Al3 Fe1 Ta1 Zr1 (space group #160) by DFT (PBEsol) (remark: another spin order may be lower) → total magnetic moment 1.86 μB/formula unit
Co2 Ni1 Pt1 (space group #65) by DFT (PBEsol) (remark: another spin order may be lower) → magnetic moment 4.44 μB per formula unit